According to r2SCAN meta-GGA, Be27PoS26 (space group F-43m) has an electronic permittivity by r2SCAN of 5.09.
At the r2SCAN meta-GGA level, AgBr5Ge2 (space group C2/m) shows an electronic permittivity by r2SCAN of 5.39.